- Pd6Sb2P in P-62m: DFT-r2SCAN hull distance 56 meV/atom, cohesive energy (E_coh) 4.09 eV/atom, total DOS at the Fermi energy 0.55 per eV per atom, bare linear specific-heat coefficient γb 11.52 mJ/(mol K²), crystallographic density Dx 10.15 g/cm³, formation enthalpy with spin-orbit coupling -0.408 eV/atom
- Sr3Mg8Zn in R3m: DFT-r2SCAN hull distance 114 meV/atom, cohesive energy (E_coh) 1.71 eV/atom, total DOS at the Fermi energy 0.59 per eV per atom, bare linear specific-heat coefficient γb 16.8 mJ/(mol K²), crystallographic density Dx 2.49 g/cm³
- Sc2CuGa3 in Pmm2: DFT-r2SCAN hull distance 31 meV/atom, cohesive energy (E_coh) 4.01 eV/atom, total DOS at the Fermi energy 0.58 per eV per atom, bare linear specific-heat coefficient γb 8.16 mJ/(mol K²), crystallographic density Dx 5.90 g/cm³
- CoAgCu4 in C2/m, SL with (m, n) = (2, 2): PBEsol+DMFT electronic specific heat coefficient 25.686 mJ/(mol K²)